Task: estimate the DFT-r2SCAN result for MgPtAg2 (space group P4/mmm).
Answer: atomic volume 16 Å^3/atom

Q: What does PET-OMat-S (machine-learned potential) give for Rb₃RhO₄ (space group I4/mmm, #139) (-3% uniaxial strain along [100])?
A: The atomic volume is 21 Å^3/atom.

Q: What does DFT-r2SCAN give for KGaGeO₄ (space group I4̄, #82) (-3% uniaxial strain along [110])?
A: The atomic volume is 16 Å^3/atom.

Task: estimate the DFT-r2SCAN result for NbAl (space group Cmmm, #65).
Answer: atomic volume 17 Å^3/atom